DFT results

With optB86b-vdW, we obtain for the sodium tungsten oxide Na2WO4 [Fd-3m] a formation energy from the elements of -2.3 eV atom⁻¹. As measured, Na2WO4 (Fd-3m) has a formation enthalpy of -1546.8 kJ/mol (cubic, 298 K).
Calculations on SnNaF2Cl [P21/m] with DFT-r2SCAN (remark: doubtful: it includes the strain energy of another functional's geometry) yield a formation energy from the elements of -2.3 eV atom⁻¹.